Calculations on Ga7N3Sb4 in R3 with r2SCAN yield a unit cell volume (hexagonal axes, 42 atoms) of 824.7 Å³.

With r2SCAN, we obtain for trigonal Re3C in P-3m1, trigonal a unit cell volume of 98.72 Å³ and a number of atoms in the cell of 8.